1. CaAg5In (I-4m2): HSE06 unit-cell volume (14 atoms) 289.7 Å³, volume per atom 20.69 Å³
2. ReZn<sub>2</sub>Ge<sub>2</sub> (Fmmm, no. 69): r²SCAN unit-cell volume 378.2 Å³, number of atoms in the cell 20
3. B1 Ca1 Cu1 Ni3 (P6/mmm, No. 191): r²SCAN unit-cell volume 150.3 Å³, number of formula units Z 2
4. MgFe(CO3)2 (R-3): r2SCAN+U unit-cell volume (hexagonal axes) 285.9 Å³, number of atoms in the cell 30
5. zinc-blende GaP (F-43m, no. 216): PBEsol unit-cell volume (8 atoms) 160.9 Å³
6. In<sub>5</sub>BN<sub>6</sub> (P31m, no. 157): GFN1-xTB (tight binding) unit-cell volume 180.0 Å³, number of atoms in the cell 12
7. W<sub>2</sub>MoTe<sub>2</sub>Se<sub>4</sub> (P3m1, no. 156): r2SCAN+rVV10 unit-cell volume (9 atoms) 206.1 Å³
8. ZrNb<sub>3</sub>Al<sub>2</sub>C<sub>2</sub> (P3m1, no. 156): r2SCAN+rVV10 unit-cell volume (Z = 1) 121.5 Å³
9. Rb<sub>2</sub>Zn<sub>3</sub>F<sub>8</sub> (C2/m, no. 12): r²SCAN unit-cell volume (Z = 2) 422.2 Å³, volume per atom 16.24 Å³
10. Nb<sub>6</sub>InSn (Pm-3, no. 200): PBEsol unit-cell volume 145.6 Å³, number of atoms in the cell 8
11. ScInGa<sub>2</sub>O<sub>6</sub> (R3, no. 146): WC unit-cell volume (hexagonal axes, Z = 3) 329.6 Å³
12. CuWSe<sub>4</sub> (P-1, no. 2): PBE unit-cell volume (12 atoms) 267.7 Å³, volume per atom 22.31 Å³
13. TaWCr2 (Fm-3m): SOGGA unit-cell volume (Z = 4) 220.7 Å³
14. ZnSnGe2O7 (C2): r²SCAN unit-cell volume 270.1 Å³, number of formula units Z 2
15. epsilon-Bi<sub>2</sub>O<sub>3</sub>: r²SCAN unit-cell volume (Z = 4) 363.6 Å³
16. Nb3Mn (Immm): r²SCAN unit-cell volume (8 atoms) 135.0 Å³, volume per atom 16.87 Å³